We ran r2SCAN on Cu2GaSe2S (Cc) and found that its occupied Se 4p band centre relative to EF is -3.36 eV, its 3p orbital population per S atom (occupied states) is 4.8 and its occupied S 3p band centre relative to EF is -3.83 eV. When Lu3SnC (Pm-3m) is calculated with r2SCAN, the occupied Sn 5p band centre relative to EF is -2.93 eV, the 2p orbital population per C atom (occupied states) is 3.4 and the occupied C 2p band centre relative to EF is -3.07 eV. We ran r2SCAN on Lu5Si3C (P63/mcm) and found that its occupied C 2p band centre relative to EF is -2.02 eV. We ran r2SCAN+rVV10 on CuSnGeTe3 (P2_1/m) and found that its occupied Ge 4s band centre relative to EF is -7.52 eV, its 4p orbital population per Ge atom (occupied states) is 2.2, its 5s orbital population per Te atom (occupied states) is 1.8, its occupied Te 5s band centre relative to EF is -11.15 eV, its 5p orbital population per Te atom (occupied states) is 4.3 and its occupied Te 5p band centre relative to EF is -2.71 eV.